At the r2SCAN level, epsilon-vanadyl phosphate (Cc, monoclinic) shows a conventional cell volume (28 atoms) of 327.3 Å³. According to r²SCAN+rVV10, W2Ta2C3 (tungsten tantalum carbide) (C2/m, monoclinic) has a unit cell volume of 163.3 Å³ and a number of formula units Z of 2.